First-principles data

With r²SCAN+rVV10, we obtain for rhombohedral Ge$_2$Se$_3$ [R$\bar{3}$m, #166] a shear modulus of 13 GPa and a Young's modulus of 34 GPa. In experiments on Ge2Se3 (amorphous), the shear modulus is 8.86 GPa (glass, listed for glass transition range).

Calculations on monoclinic Co$_3$KCs$_2$Se$_6$ [C2/m, #12] (+2.4% biaxial (100) strain at constant perpendicular cell length) with DFT-r2SCAN yield a lowest optical phonon at the zone centre (negative if imaginary) of 35.66 cm⁻¹.

Calculations on monoclinic BiBa$_6$P$_3$ [P2$_1$/m, #11] with r²SCAN and r²SCAN+rVV10 yield a highest polar longitudinal frequency of 245 cm-1.

Calculations on AlF3 [P4/nmm] with DFT-HSE06 yield an electronic permittivity of 1.83, a refractive index of 1.35, a birefringence of 0.003, a reflectance below the gap of 0.022 and an electronic polarisability of 2.42 Å³ per formula unit. Experiment gives AlF3 (R-3c) a refractive index of 1.38 (at 589 nm).

With r²SCAN+U, we obtain for rhombohedral MoTaMg$_2$O$_6$ [R3, #146] (for T = 300 K) a lattice thermal conductivity of 9.1 W/(m K), an isotopically pure lattice thermal conductivity of 9.1 W/(m K), a lattice thermal conductivity in 100 nm grains of 5.0 W/(m K), a lattice thermal diffusivity of 3.2 mm²/s, an isochoric heat capacity of 2.81 MJ/(m³ K) and a heat capacity weighted anharmonic linewidth percent of frequency of 1.6.

Calculations on monoclinic Sn$_2$PdBa$_8$ [C2/m, #12] with DFT-r2SCAN yield a states at the Fermi level of 0.65 per eV per atom.

With r²SCAN+rVV10, we obtain for the YTaO$_4$(010)–Cr(110) interface a spacing of 1.46 Å.

Calculations on monoclinic InFe$_2$Y$_4$Ge$_4$ [C2/m, #12] with DFT-r2SCAN yield a formation energy of -0.7 eV per atom.